According to r2SCAN meta-GGA, a (11-20) slab of Rh1 Ru1 Sc1 Te2 Zr1 (R3m, No. 160) (remark: on (11−20), next to Ru) has a r2SCAN CH4(g) dissociative chemisorption barrier of 0.34 eV, a r2SCAN CH4* dissociation barrier of 0.62 eV and an ETS(CH4 dissociation, r²SCAN) of 0.34 eV.